Computed values

With MS2, we obtain for AuAl (P213) a unit cell volume (8 atoms) of 129.9 Å³ and a volume per atom of 16.24 Å³.